Computed values

r2SCAN meta-GGA predicts that TlLiSe (P4/nmm, tetragonal) has a Fröhlich coupling α of the holes of 3.29, a binding of the holes' large polaron of 48.5 meV, a mean energy of the longitudinal polar phonons of 14 meV, an electronic permittivity behind the polarons of 7.65 and a static permittivity behind the polarons of 46.2.